Computed values

formula	symmetry	functional	result
CsGdCdSe₃	#63	RPBE	conventional cell volume 858.2 Å³; number of atoms in the cell 24
PtSn3S7Se	R3m	PET-OMat-S (machine-learned potential)	conventional cell volume (hexagonal axes, 36 atoms) 869.7 Å³
Ag3Pt3O8	P41212	r²SCAN	conventional cell volume 740.3 Å³; number of formula units Z 4
TaNbSi	#156	MACE-MPA-0 (machine-learned potential)	conventional cell volume (3 atoms) 51.71 Å³
B33 HfNi	-	PET-OMAD-S (machine-learned potential)	conventional cell volume 126.0 Å³; number of atoms in the cell 8
InBr	#225	CHGNet 0.3.0 (machine-learned potential)	conventional cell volume (8 atoms) 298.5 Å³
Ba₃Ga₄O₉	#2	r2SCAN0	conventional cell volume 529.0 Å³; number of formula units Z 2
Eu₃UO₆	#148	r²SCAN	conventional cell volume (hexagonal axes) 1007 Å³; number of atoms in the cell 60
LaNi₂B₂C	#139	r²SCAN	conventional cell volume (Z = 2) 139.6 Å³
ReAl₁₂	#204	r²SCAN	conventional cell volume 418.9 Å³; number of formula units Z 2
Nb5Ga3C	P63/mcm	SevenNet-0 (machine-learned potential)	conventional cell volume 284.0 Å³; number of atoms in the cell 18; volume per atom 15.78 Å³
TiFeNiAl	F-43m	GGA-PBEsol	conventional cell volume (16 atoms) 193.6 Å³; volume per atom 12.10 Å³
CaPt₅Bi₆	#155	BEEF-vdW	conventional cell volume (hexagonal axes, Z = 3) 931.2 Å³
CuHg₂InSe₄	#82	GGA-PBEsol	conventional cell volume (Z = 2) 421.5 Å³
NaAgAu₂Ti₂O₆	#5	r²SCAN	conventional cell volume (24 atoms) 308.9 Å³
BO₂N	#25	GGA-PBEsol	conventional cell volume (4 atoms) 36.85 Å³; volume per atom 9.212 Å³
AgBiP₂S₆	#2	r2SCAN-L	conventional cell volume 459.2 Å³; number of atoms in the cell 20
PrIr₂B₂	#70	r²SCAN	conventional cell volume (40 atoms) 605.6 Å³
La2Zn3Cd5	C2	GGA-PBEsol	conventional cell volume 451.2 Å³; number of atoms in the cell 20; volume per atom 22.56 Å³
theta-TaN	-	SevenNet-0 (machine-learned potential)	conventional cell volume 21.89 Å³; number of atoms in the cell 2
NiPtCuAl	F-43m	GGA-PBE	conventional cell volume (16 atoms) 210.6 Å³; volume per atom 13.16 Å³
Cd3HgS3Se	Pm	GGA-PBE	conventional cell volume (8 atoms) 213.9 Å³
SrRuTeO6	P312	HISS	conventional cell volume 125.1 Å³; number of formula units Z 1
RuWO5	Amm2	GGA-PBE	conventional cell volume 184.5 Å³; number of atoms in the cell 14